{"formula": "TaNb3C2As2", "sg": "P3m1", "xc": "HSE06", "conventional cell volume [Å³]": 112.7, "number of formula units Z": 1}
{"formula": "GeTi", "sg": "P2_13", "xc": "r2SCAN+rVV10", "volume of the conventional unit cell [Å³]": 129.1, "number of formula units Z": 4, "volume per atom [Å³]": 16.14}
{"formula": "ZrGa2-type Al2Ti", "xc": "r2SCAN+D3(BJ)-ATM", "unit cell volume [Å³]": 186.2, "number of atoms in the cell": 12}
{"formula": "Ba2Ta15O32", "sg": "R-3", "xc": "HSEsol", "unit cell volume (hexagonal axes) [Å³]": 1834, "number of formula units Z": 3, "volume per atom [Å³]": 12.48}
{"formula": "sodium metagermanate", "sg": "Cmc2_1", "xc": "r2SCAN", "unit-cell volume [Å³]": 328.9, "number of atoms in the cell": 24}
{"formula": "Ga4Y3", "sg": "Immm", "xc": "r2SCAN", "unit cell volume (Z = 2) [Å³]": 317.0}
{"formula": "CdMg3Te4", "sg": "R3m", "xc": "r2SCAN", "unit cell volume (hexagonal axes) [Å³]": 819.7, "number of formula units Z": 3, "volume per atom [Å³]": 34.15}
{"formula": "nickel(III) oxyhydroxide", "sg": "Cm", "xc": "r2SCAN+U+rVV10", "unit cell volume [Å³]": 64.72, "number of atoms in the cell": 8}
{"formula": "Na2S4SiZn", "sg": "Pc", "xc": "r2SCAN+rVV10", "conventional cell volume (16 atoms) [Å³]": 341.1}
{"formula": "Ge2HfSi4Ti3V2", "sg": "Pmm2", "xc": "PBEsol", "unit-cell volume [Å³]": 174.1, "number of formula units Z": 1}
{"formula": "lithium rhenate(VII)", "sg": "F-43m", "xc": "r2SCAN+U", "unit cell volume (Z = 4) [Å³]": 601.2, "volume per atom [Å³]": 25.05}
{"formula": "AlFe2Sc6", "sg": "Immm", "xc": "r2SCAN", "volume of the conventional unit cell [Å³]": 733.7, "number of formula units Z": 4}
{"formula": "Au2MgPd", "sg": "I-4m2", "xc": "r2SCAN", "volume of the unit cell [Å³]": 132.1, "number of formula units Z": 2, "volume per atom [Å³]": 16.51}
{"formula": "LaNO2Ti", "sg": "I2_12_12_1", "xc": "PBEsol", "volume of the unit cell [Å³]": 241.3, "number of atoms in the cell": 20}
{"formula": "Ga2TeSe", "sg": "R3m", "xc": "PBEsol+D3", "unit cell volume (hexagonal axes, 12 atoms) [Å³]": 322.3, "volume per atom [Å³]": 26.86}
{"formula": "CdCu2S2Se2Ti", "sg": "Fmm2", "xc": "r2SCAN+rVV10", "cell volume V [Å³]": 682.1, "number of atoms in the cell": 32}
{"formula": "HHf2N", "sg": "P3m1", "xc": "r2SCAN", "conventional cell volume [Å³]": 47.48, "number of atoms in the cell": 4}
{"formula": "CuNbO4", "sg": "P2_1/m", "xc": "r2SCAN", "volume of the conventional unit cell (12 atoms) [Å³]": 142.6, "volume per atom [Å³]": 11.88}
{"formula": "Ni5S", "sg": "C2/m", "xc": "r2SCAN", "unit-cell volume [Å³]": 127.9, "number of formula units Z": 2}
{"formula": "Hg3SSeTe", "sg": "Imm2", "xc": "PET-OMat-S (machine-learned potential)", "cell volume V (Z = 2) [Å³]": 377.3, "volume per atom [Å³]": 31.45}
{"formula": "AuInMgS2", "sg": "P3m1", "xc": "r2SCAN+rVV10", "conventional cell volume (5 atoms) [Å³]": 117.0}
{"formula": "MgTcCl6", "sg": "C2/m", "xc": "r2SCAN+rVV10", "cell volume [Å³]": 371.4, "number of atoms in the cell": 16}
{"formula": "HgMg2Se3", "sg": "Cc", "xc": "MACE-MPA-0 (machine-learned potential)", "cell volume (24 atoms) [Å³]": 681.4}
{"formula": "AgHf4Pd", "sg": "P4/mmm", "xc": "r2SCAN+rVV10", "unit cell volume (6 atoms) [Å³]": 117.7, "volume per atom [Å³]": 19.62}